Calculated properties

formula & symmetry & method & result \\
\hline
KIrTe2 & P-3m1 & Hartree-Fock+SOC & arithmetic mean of the Voigt and Reuss shear moduli 31.58 GPa; Young's modulus E in the Hill approximation 77.01 GPa; elastic tensor component C11 119.7 GPa; elastic tensor component C12 26.76 GPa; elastic tensor component C13 17.95 GPa \\
orthorhombic Co2Fe2Mn & Fmmm & MACE-MPA-0 (machine-learned potential) & arithmetic mean of the Voigt and Reuss shear moduli 47.91 GPa; Young's modulus E in the Hill approximation 130.1 GPa; Poisson's ratio ν_H in the Hill approximation 0.357; longitudinal sound speed in the polycrystalline material 5.107 km/s; transverse wave speed c_T in a polycrystalline solid 2.406 km/s; Debye temperature Θ_D from the average sound velocity 358.0 K \\
rhombohedral Cl6NiSr & R-3m & LDA & arithmetic mean of the Voigt and Reuss shear moduli 16.30 GPa; Young's modulus E in the Hill approximation 42.77 GPa; elastic tensor component C11 43.66 GPa; elastic tensor component C12 24.80 GPa; elastic tensor component C13 35.41 GPa; elastic tensor component C33 96.51 GPa \\
tetragonal AuCuSb2Sr4 & P4/mmm & optB88-vdW & arithmetic mean of the Voigt and Reuss shear moduli 24.72 GPa; Young's modulus E in the Hill approximation 61.31 GPa; elastic tensor component C11 71.73 GPa; elastic tensor component C12 29.82 GPa; elastic tensor component C13 17.49 GPa \\